DFT results

formula & space group & system & functional & surface energy [J/m2] \\
\hline
Ba3LaAu4 & P4/mmm & (104) surface & DFT-r2SCAN & 0.59 \\